DFT results

r2SCAN meta-GGA gives triclinic GaTaF6 [P1] a unit cell volume of 127.0 Å³ and a number of atoms in the cell of 8.
DFT (PBEsol) predicts that tetragonal TbCrSi [P4/nmm] has a unit cell volume (6 atoms) of 108.2 Å³.
r2SCAN meta-GGA predicts that orthorhombic HgGeTe [Pmn21] has a unit cell volume (6 atoms) of 186.9 Å³ and a volume per atom of 31.15 Å³.
DFT-LDA predicts that Pb2ZrSnO6 [P4mm] has a unit cell volume of 137.3 Å³ and a number of atoms in the cell of 10.
DFT (PBEsol) predicts that monoclinic Ti3GeO8 [Pm] has a unit cell volume of 191.6 Å³ and a number of atoms in the cell of 12.
r2SCAN meta-GGA gives body-centered cubic Ag3PO4 a unit cell volume (Z = 2) of 217.9 Å³ and a volume per atom of 13.62 Å³.
r2SCAN meta-GGA gives monoclinic OsRh6Ir4 [C2/m] a unit cell volume (Z = 2) of 306.0 Å³ and a volume per atom of 13.91 Å³.
MACE-MPA-0 (machine-learned potential) predicts that CaCO3-IIIb has a unit cell volume of 252.8 Å³ and a number of formula units Z of 4.
PET-OMAD-S (machine-learned potential) gives orthorhombic ordered W0.5Mo0.5 [Cmmm] a unit cell volume (4 atoms) of 62.12 Å³ and a volume per atom of 15.53 Å³.
r2SCAN meta-GGA predicts that tetragonal BaN2 [I4/mmm] has a unit cell volume (Z = 2) of 112.0 Å³ and a volume per atom of 18.66 Å³.
DFT-LDA gives dolerophanite (Cu2O(SO4)) a unit cell volume of 361.6 Å³ and a number of formula units Z of 4.
GFN1-xTB (tight binding) predicts that orthorhombic Si2CN4 [Aea2] has a unit cell volume (28 atoms) of 400.9 Å³.
DFT (PBEsol) gives cubic Ti3AuN [Pm-3m] a unit cell volume (5 atoms) of 68.30 Å³.
r2SCAN+rVV10 gives orthorhombic MnNb2S4 [Pnnm] a unit cell volume of 245.4 Å³ and a number of atoms in the cell of 14.
PET-OMat-S (machine-learned potential) predicts that cubic Co3InC [Pm-3m] has a unit cell volume (5 atoms) of 56.24 Å³.
r2SCAN meta-GGA predicts that orthorhombic ZrNi2Rh [Cmcm] has a unit cell volume (Z = 4) of 219.8 Å³ and a volume per atom of 13.74 Å³.